We ran DFT-r2SCAN on Mg5CdO6 (C2/m) and found that its 4d orbital population per Cd atom (occupied states) is 9.9, its barycentre of the filled part of the Cd 4d band referenced to the valence band edge E<sub>v</sub> is -6.67 eV, its 2p orbital population per O atom (occupied states) is 5.5 and its barycentre of the filled part of the O 2p band referenced to the valence band edge E<sub>v</sub> is -2.23 eV.
We ran DFT-r2SCAN on a NbSi<sub>2</sub> contact to CdSe(0001) and found that its interface energy is 1.53 J/m².